r2SCAN+rVV10 gives triclinic C15H9BrClN2O3Re (P-1, No. 2) an energy above hull of 268 meV/atom, a cohesive energy of 5.39 eV/atom, a density of 2.44 g/cm³ and a formation energy with spin-orbit coupling of -0.214 eV/atom. r2SCAN+U gives Ni3OF5 (P2/m) an energy above hull of 69 meV/atom and a density of 4.81 g/cm³. DFT (r2SCAN) gives rhombohedral BiAlO3 (R3m, No. 160) an energy above hull of 57 meV/atom, a cohesive energy of 5.14 eV/atom, a density of 8.40 g/cm³ and a formation energy with spin-orbit coupling of -2.168 eV/atom. Experiment gives BiAlO3 (perovskite, R3c) a density of 8.201 g/cm³ (from unit-cell volume). r2SCAN+U gives monoclinic CoTiV4O12 (C2, No. 5) an energy above hull of 59 meV/atom and a density of 3.43 g/cm³. DFT (r2SCAN) gives rhombohedral CsRu(SO4)2 (R-3, No. 148) an energy above hull of 0.0 meV/atom, a cohesive energy of 4.47 eV/atom and a density of 3.92 g/cm³. r2SCAN+rVV10 predicts that tetragonal Fr4O5At (I4, No. 79) has an energy above hull of 6 meV/atom, a density of 7.71 g/cm³ and a formation energy with spin-orbit coupling of -1.132 eV/atom. r2SCAN+rVV10 predicts that orthorhombic K2PdBi2 (Cmcm, No. 63) has an energy above hull of 0.0 meV/atom, a cohesive energy of 2.73 eV/atom, a density of 6.00 g/cm³ and a formation energy with spin-orbit coupling of -0.447 eV/atom. r2SCAN+rVV10 gives C16H13NO5 (P-1) an energy above hull of 344 meV/atom, a cohesive energy of 5.09 eV/atom and a density of 1.55 g/cm³.